crystal	space group	theory	remark	result
Cu8Pb	I4/mmm	DFT (r2SCAN)	-	volume of the conventional unit cell 235.3 Å³; number of atoms in the cell 18; volume per atom 13.07 Å³
InGa3P2Sb2	Cc	PET-OMat-S (machine-learned potential)	-	conventional cell volume 856.0 Å³; number of formula units Z 4
TiVC2	I4_1/amd	DFT (r2SCAN)	-	unit cell volume 151.5 Å³; number of atoms in the cell 16
Au3AgZn4	R-3m	hybrid DFT (HSE06)	-	cell volume V (hexagonal axes, 24 atoms) 381.7 Å³; volume per atom 15.91 Å³
Ba2Ca2ZnCd	Pm	DFT (r2SCAN)	-	unit cell volume 246.1 Å³; number of atoms in the cell 6
HfGe2Si3N8	C2	DFT-PBEsol	-	unit cell volume (Z = 2) 304.6 Å³
YRh4Sn	F-43m	DFT (r2SCAN)	-	unit cell volume 408.0 Å³; number of formula units Z 4
Ag2AsPO6	C2/m	DFT-PBEsol	-	unit cell volume 482.5 Å³; number of atoms in the cell 40; volume per atom 12.06 Å³
Mg3HgO4	Imm2	DFT-PBEsol	-	volume of the conventional unit cell 201.4 Å³; number of atoms in the cell 16; volume per atom 12.59 Å³
MnCo2Tl3	P4/mmm	hybrid DFT (HSE06)	doubtful	unit-cell volume (6 atoms) 124.6 Å³
In4GaP4Sb	Imm2	GFN1-xTB (tight binding)	-	conventional cell volume (20 atoms) 535.7 Å³; volume per atom 26.78 Å³
Ti3NbGa2	P-3m1	DFT (r2SCAN)	-	volume of the conventional unit cell (Z = 1) 96.66 Å³
InAlP2	P-4m2	GFN1-xTB (tight binding)	-	unit-cell volume 190.6 Å³; number of formula units Z 2; volume per atom 23.83 Å³
Sc8Se3S4	C2/m	r2SCAN+rVV10	-	volume of the conventional unit cell 585.0 Å³; number of atoms in the cell 30
Ba2ZnZrSe5	Cmc2_1	r2SCAN+rVV10	-	conventional cell volume 999.0 Å³; number of formula units Z 4
D022 VNi3	I4/mmm	PET-OMATPES (a learned potential that was trained on r2SCAN), at its own relaxed structure and not DFT's	-	unit cell volume (8 atoms) 86.88 Å³
RuB2	Pmmn	MACE-MPA-0 (machine-learned potential)	-	conventional cell volume 53.33 Å³; number of formula units Z 2
Ti5Mo6Cu	Immm	r2SCAN+rVV10	-	cell volume V 364.6 Å³; number of atoms in the cell 24
Sr3STe2	P-3m1	DFT (LDA)	-	unit cell volume (6 atoms) 188.8 Å³
Y3RuZn2	P4/mmm	DFT-PBEsol	-	unit cell volume (Z = 1) 125.2 Å³; volume per atom 20.87 Å³
HfZrTiO6	P3m1	CHGNet 0.3.0 (machine-learned potential)	-	unit-cell volume 95.30 Å³; number of formula units Z 1
Rh5SnB2	Immm	DFT (r2SCAN)	-	volume of the unit cell (16 atoms) 207.7 Å³
Zr3PdPt2Zn3In3	Imm2	DFT-PBEsol	-	unit cell volume (Z = 2) 419.8 Å³
Al4As3N	Pm-3m	GFN1-xTB (tight binding)	-	unit cell volume 121.6 Å³; number of formula units Z 1
Nb5Mn	Cmmm	r2SCAN-L	-	unit cell volume 202.5 Å³; number of formula units Z 2
Si8C5Ge3	Pm	SevenNet-l3i5 (machine-learned potential)	-	unit-cell volume 223.1 Å³; number of atoms in the cell 16; volume per atom 13.95 Å³
W2NiIr4Ga	I4/mmm	DFT (r2SCAN)	-	cell volume (Z = 2) 225.3 Å³
CaSr3Pd	I4mm	r2SCAN+SOC	-	volume of the conventional unit cell (10 atoms) 439.6 Å³
Au3Ga	Cmcm	DFT (r2SCAN)	-	volume of the conventional unit cell (Z = 4) 279.2 Å³
Ta2WMoP4	Pmm2	DFT-PBEsol	-	cell volume (8 atoms) 118.8 Å³; volume per atom 14.85 Å³
VPb3	Pm-3n	SevenNet-l3i5 (machine-learned potential)	-	cell volume (8 atoms) 216.6 Å³
TiIr2Ga2	Pmmn	DFT (r2SCAN)	-	unit cell volume 160.2 Å³; number of formula units Z 2; volume per atom 16.02 Å³